First-principles data

formula	symmetry	system	method	frequency below which heat is carried in 100 nm grains (50%) [cm-1]	frequency below which heat is carried in 100 nm grains (90%) [cm-1]
Y₃BO₃S₃	P1̄	evaluated at temperature T = 600 K	r2SCAN	66	172
CrPSe2S2	C2/m	at 300 K	r²SCAN+rVV10	52	124
AsSeI	P2₁/c	evaluated at temperature T = 300 K	r²SCAN+rVV10	35	78
Ni2P5O15	P2/c	at 600 K	r²SCAN+U	63	199
Tb₂S₃	Pnma	evaluated at temperature T = 300 K	r2SCAN	66	132
MnCaSbO₆	P3̄1c	evaluated at temperature T = 600 K	r²SCAN+U	78	168
Cd₄MgSe₅	R3m	evaluated at temperature T = 300 K	r²SCAN+rVV10	41	101
PtZrGe	F4̄3m	evaluated at temperature T = 600 K	r2SCAN	77	163
SnSr₂O₂Se₂	C2/m	evaluated at temperature T = 300 K	r2SCAN	72	361
V(CO3)2	P21/c	at 600 K	r²SCAN+U	91	391
MoSr₃O₆	R3̄	evaluated at temperature T = 600 K	r2SCAN	54	156
In₂MgCa	Fm3̄m	evaluated at temperature T = 300 K	r2SCAN	50	87